DFT results

crystal  space group  theory  remark  result
KNaS  P6_3/mmc  LMBJ  -  harmonic average of the effective mass of holes over crystal directions 1.504 m₀
ScInAl2N4  R-3m  v2-sregTM  -  harmonic average of the effective mass of holes over crystal directions 0.694 m₀
FrAg2CuS2  C2/m  r2SCAN  -  harmonic average of the effective mass of holes over crystal directions 0.689 m₀
ordered Rb0.5Na0.5BeP  P4mm  PBEsol  doubtful  harmonic average of the effective mass of holes over crystal directions 0.426 m₀
CdSnBr6  R-3  r2SCAN  -  harmonic average of the effective mass of holes over crystal directions 0.853 m₀; median optical transition energy E_med 6.301 eV
Mg3AsCl3  Pm  r2SCAN  doubtful  harmonic average of the effective mass of holes over crystal directions 0.568 m₀
MgIn2Po4  I-42m  r2SCAN  -  harmonic average of the effective mass of holes over crystal directions 0.101 m₀
C7H6N4Se  P-1  r2SCAN+D4  doubtful  harmonic average of the effective mass of holes over crystal directions 2.406 m₀